Simulation summary

1. Ni₁₃Tb₃B₂ [P6/mmm, No. 191]: r2SCAN small-sphere absorption in water over the 400–700 nm range 16 μm²/μm³, small-sphere absorption in water over the 700–1350 nm range 4.1 μm²/μm³
2. Al₇Cu₁₆Zr₆ [Fm-3m, No. 225]: r2SCAN small-sphere absorption in water over the 400–700 nm range 18 μm²/μm³, small-sphere absorption in water over the 700–1350 nm range 4.8 μm²/μm³
3. Sc₂Se [P6₃/mmc, No. 194]: r2SCAN small-sphere absorption in water over the 400–700 nm range 17 μm²/μm³, small-sphere absorption in water over the 700–1350 nm range 6.5 μm²/μm³
4. Zn₅NbSc₄ [P4/mmm, No. 123]: r2SCAN small-sphere absorption in water over the 400–700 nm range 16 μm²/μm³, small-sphere absorption in water over the 700–1350 nm range 5.8 μm²/μm³
5. La₃P₂Te [Immm, No. 71]: r²SCAN+rVV10 small-sphere absorption in water over the 400–700 nm range 8.2 μm²/μm³, small-sphere absorption in water over the 700–1350 nm range 13 μm²/μm³
6. MoNb₂Ta [I4/mmm, No. 139]: r2SCAN small-sphere absorption in water over the 400–700 nm range 12 μm²/μm³, small-sphere absorption in water over the 700–1350 nm range 4.5 μm²/μm³
7. In₃Hf₂ [Fdd2, No. 43]: r2SCAN small-sphere absorption in water over the 400–700 nm range 12 μm²/μm³, small-sphere absorption in water over the 700–1350 nm range 4.4 μm²/μm³
8. Au₂Ag₂Cu₃ [C2/m, No. 12]: r2SCAN small-sphere absorption in water over the 400–700 nm range 31 μm²/μm³, small-sphere absorption in water over the 700–1350 nm range 1.1 μm²/μm³
9. Zn₅Ag₃Sr₂ [Ibam, No. 72]: r2SCAN small-sphere absorption in water over the 400–700 nm range 24 μm²/μm³, small-sphere absorption in water over the 700–1350 nm range 2.9 μm²/μm³
10. CaMg2Au6 [Immm]: r2SCAN small-sphere absorption in water over the 400–700 nm range 28 μm²/μm³, small-sphere absorption in water over the 700–1350 nm range 4.0 μm²/μm³
11. Pd7InBi2 [I4/mmm]: r2SCAN small-sphere absorption in water over the 400–700 nm range 18 μm²/μm³, small-sphere absorption in water over the 700–1350 nm range 3.8 μm²/μm³
12. quadruple perovskite Mn₄Cu₃PrO₁₂ [Im-3, No. 204]: r²SCAN+U small-sphere absorption in water over the 400–700 nm range 7.7 μm²/μm³, small-sphere absorption in water over the 700–1350 nm range 4.2 μm²/μm³
13. GaRh₅Ti₂ [Pbam, No. 55]: r2SCAN small-sphere absorption in water over the 400–700 nm range 6.3 μm²/μm³, small-sphere absorption in water over the 700–1350 nm range 3.2 μm²/μm³
14. Sr2InSn5 [Immm]: r2SCAN small-sphere absorption in water over the 400–700 nm range 15 μm²/μm³, small-sphere absorption in water over the 700–1350 nm range 2.3 μm²/μm³
15. NbMn4Pt [F-43m]: r2SCAN small-sphere absorption in water over the 400–700 nm range 11 μm²/μm³, small-sphere absorption in water over the 700–1350 nm range 3.2 μm²/μm³
16. In₄Mg₃Sc [I4/mmm, No. 139]: r2SCAN small-sphere absorption in water over the 400–700 nm range 10 μm²/μm³, small-sphere absorption in water over the 700–1350 nm range 3.0 μm²/μm³
17. Ti₆Ge₂As [P-62m, No. 189]: r2SCAN small-sphere absorption in water over the 400–700 nm range 15 μm²/μm³, small-sphere absorption in water over the 700–1350 nm range 3.9 μm²/μm³
18. BiAu₇Ba₂ [P-4m2, No. 115]: r2SCAN small-sphere absorption in water over the 400–700 nm range 26 μm²/μm³, small-sphere absorption in water over the 700–1350 nm range 6.2 μm²/μm³
19. CaRh2Ge [P63/mmc]: r2SCAN small-sphere absorption in water over the 400–700 nm range 22 μm²/μm³, small-sphere absorption in water over the 700–1350 nm range 4.2 μm²/μm³
20. GaPd₆Sc₅ [Immm, No. 71]: r2SCAN small-sphere absorption in water over the 400–700 nm range 28 μm²/μm³, small-sphere absorption in water over the 700–1350 nm range 6.0 μm²/μm³
21. Ca3Pd12Bi [P4/mmm]: r2SCAN small-sphere absorption in water over the 400–700 nm range 17 μm²/μm³, small-sphere absorption in water over the 700–1350 nm range 5.3 μm²/μm³
22. Ni₄RbAs₃ [P4/mmm, No. 123]: r2SCAN small-sphere absorption in water over the 400–700 nm range 27 μm²/μm³, small-sphere absorption in water over the 700–1350 nm range 6.5 μm²/μm³
23. Zn₃Pt₄Sr₂Sb [P-4m2, No. 115]: r2SCAN small-sphere absorption in water over the 400–700 nm range 23 μm²/μm³, small-sphere absorption in water over the 700–1350 nm range 5.0 μm²/μm³
24. Ga7Sn6 [R-3m]: r2SCAN small-sphere absorption in water over the 400–700 nm range 3.7 μm²/μm³, small-sphere absorption in water over the 700–1350 nm range 0.95 μm²/μm³